compound; symmetry; theory; result
SnRbSb; R3m; DFT (PBEsol); "elastic stiffness c33 39.54 GPa; elastic stiffness c44 13.70 GPa; ν_VRH 0.247; longitudinal acoustic velocity (polycrystalline average) 2.969 km/s; shear sound speed (polycrystalline) 1.720 km/s; elastic Debye temperature θ_D 169.0 K"
α-beryllium dihydride; -; rev-vdW-DF2; "elastic stiffness c33 91.1 GPa; elastic stiffness c44 33.3 GPa; elastic stiffness c66 23.9 GPa"